First-principles data

| formula | symmetry | theory | atomic volume [A^3/atom] |
|---|---|---|---|
| Hf2PTe | P63/mmc | DFT-r2SCAN | 20.9 |